Computed values

PBEsol gives monoclinic Co$_{2}$Ag$_{2}$Ir$_{3}$ [No. 8] (+0.8% isotropic strain within the (001) plane) a calculated VBM–CBM gap of 0.0 eV.

r2SCAN predicts that tetragonal ScRh$_{4}$PdGa$_{2}$ [No. 123] has a Drude plasma frequency of 2.85 eV, an rms Fermi velocity ⟨v_F²⟩^(1/2) of 2.45 ×10⁵ m/s, an interconnect figure of merit ρλ of 18.0 ×10⁻¹⁶ Ω m², a minimum unscreened plasma frequency of 2.26 eV, a maximum plasma frequency of 3.11 eV and a resistivity–mean free path product along the best axis of 16.4 ×10⁻¹⁶ Ω m².

r2SCAN predicts that rhombohedral V$_{3}$W$_{3}$Si$_{2}$ [No. 155] has a shear modulus μ of 153 GPa, a Young's modulus of 384 GPa, a Poisson ratio of 0.25, a mass per unit volume of 11.5 g/cm3, a bulk modulus of 256 GPa and a universal anisotropy index A^U of 0.10.

r2SCAN gives BaAg2GeAs [I4mm] an ε′(633 nm) of 1.8 and a dielectric loss factor ε″ at 633 nm wavelength of 13.

r2SCAN gives rhombohedral La$_{6}$Zn$_{7}$ [No. 166] a minimum Zn–Zn interatomic distance of 2.70 Å, a shortest La–Zn distance of 3.14 Å and a minimum La–La interatomic distance of 3.17 Å.

r²SCAN+rVV10 predicts that ZrSnS4 [C2/m] has an elastic constant C$_{46}$ of -13.8 GPa.

r²SCAN and r²SCAN+rVV10 predicts that monoclinic Ca$_{6}$S$_{5}$ [No. 12] has a highest polar longitudinal optical phonon frequency of 325 cm-1.

rMS-RPBEl predicts that ScCoFeGe2 [I-4m2] (-2.25% biaxial strain in the (001) plane) has an electronic density of states near the Fermi level (within about 0.2 eV) of 0.584 states/eV per atom, a strain energy per atom of 11.81 meV per atom and a ⟨σ$_{∥}$⟩ (tension positive) of -5.544 GPa.

PBEsol gives tetragonal Cs$_{3}$RbSe$_{2}$ [No. 115] a static ε$_{r}$ of 7.

r2SCAN gives rhombohedral MgIr$_{5}$ [No. 155] a Fermi-level density of states g(E$_{F}$) in the presence of SOC of 1.16 per eV per atom and a cohesive energy with SOC of 5.71 eV/atom.

r2SCAN gives hexagonal TbPdTl [No. 189] a compression modulus of 93 GPa.

r2SCAN gives tetragonal CaNiGa$_{3}$ [No. 107] an enthalpy of formation of -0.5 eV/atom.

r2SCAN gives tetragonal MnNi$_{3}$Al$_{4}$ [No. 123] a shear modulus μ of 80 GPa and a Young's modulus of 201 GPa.

r2SCAN predicts that rhombohedral Gd$_{6}$PoO$_{12}$ [No. 148] has a magnitude of the spin contribution to the gadolinium magnetic moment in the presence of SOC of 6.80 μB.

r²SCAN+D3(BJ) predicts that monoclinic ZrSeTe [No. 12] (uniaxially strained by -1.6% along [010]) has a d$_{max}$ from Zr to its first coordination shell of 2.912 Å and a mean transverse normal strain of 0.301 %.

r2SCAN predicts that tetragonal LaIrAsF [No. 129] has an electric field gradient V$_{zz}$ at La of -4.61 ×10²¹ V/m², an asymmetry parameter η of the La EFG tensor of 0.00, a La quadrupolar coupling constant C$_{Q}$ (absolute value) of 23.0 MHz, a highest pure quadrupole resonance frequency of lanthanum of 4.92 MHz, an electric field gradient V$_{zz}$ at As of -9.21 ×10²¹ V/m² and an asymmetry parameter η of the As EFG tensor of 0.00.